When TlTaF6 (R-3m) is calculated with MS1, the hole mass (harmonic mean over directions) is 1.390 m_e. We ran DFT-PBEsol on Zn<sub>2</sub>SnGe<sub>2</sub>O<sub>8</sub> (C2/m) (remark: doubtful) and found that its hole mass (harmonic mean over directions) is 1.489 m_e. We ran DFT-r2SCAN on BiSbO4 (Cmc21) and found that its hole mass (harmonic mean over directions) is 1.756 m_e, its shear modulus (Hill average) is 47.92 GPa, its Young's modulus (Hill average) is 126.8 GPa, its Poisson's ratio (Hill average) is 0.323 and its longitudinal speed of sound in a polycrystal is 4.725 km/s. When KInCl<sub>4</sub> (I4<sub>1</sub>/a) is calculated with DFT-r2SCAN (remark: doubtful), the hole mass (harmonic mean over directions) is 2.832 m_e. When ordered ZnS<sub>0.8</sub>Se<sub>0.2</sub> (Imm2) is calculated with N12, the hole mass (harmonic mean over directions) is 0.436 m_e. When La<sub>2</sub>Te<sub>3</sub> (lanthanum sesquitelluride) (R-3c) is calculated with r2SCAN+D3(BJ), the hole mass (harmonic mean over directions) is 0.623 m_e. We ran DFT-r2SCAN on ordered InP<sub>0.25</sub>As<sub>0.75</sub> (P3m1) and found that its hole mass (harmonic mean over directions) is 0.073 m_e. When CaLi<sub>4</sub>P<sub>2</sub> (R-3m) is calculated with r2SCAN+SOC, the hole mass (harmonic mean over directions) is 0.441 m_e. When ordered Hf<sub>0.5</sub>Ti<sub>0.5</sub>O<sub>2</sub> (Pmmn) is calculated with DFT-r2SCAN (remark: doubtful), the hole mass (harmonic mean over directions) is 1.219 m_e. When CuGaCl4 (I-4) is calculated with DFT-r2SCAN (remark: doubtful: two programs disagree under PBEsol), the hole mass (harmonic mean over directions) is 5.439 m_e. When YS2 (C2/m) is calculated with DFT-r2SCAN, the hole mass (harmonic mean over directions) is 0.946 m_e, the shear modulus (Hill average) is 32.95 GPa, the Young's modulus (Hill average) is 86.37 GPa, the Poisson's ratio (Hill average) is 0.311 and the longitudinal speed of sound in a polycrystal is 5.704 km/s. We ran rSCAN on a two-dimensional crystal of BiOI (bismuth oxide iodide) (ε<sub>biax</sub> = +2.25% in plane) and found that its hole mass (harmonic mean over directions) is 0.544 m_e, its energy relative to the unstrained cell is 9.667 meV/atom and its mean in-plane stress, positive in tension is 2.539 N/m. We ran rev-vdW-DF2 on CSe<sub>2</sub> (carbon diselenide) (Pnma) and found that its hole mass (harmonic mean over directions) is 1.598 m_e. When CdHg<sub>3</sub>Mg<sub>4</sub>S<sub>2</sub>Se<sub>6</sub> (Cm) (-1% uniaxial strain parallel to [010]) is calculated with DFT-PBEsol (remark: doubtful: the gap is so narrow that the bands may be inverted), the hole mass (harmonic mean over directions) is 0.144 m_e. When InGa<sub>3</sub>P<sub>2</sub>Sb<sub>2</sub> (C2) is calculated with r2SCAN+SOC, the hole mass (harmonic mean over directions) is 0.119 m_e. When ZrGeO4 (P4/nbm) (+2% biaxial strain in the (001) plane) is calculated with AK13 (remark: doubtful), the hole mass (harmonic mean over directions) is 1.310 m_e.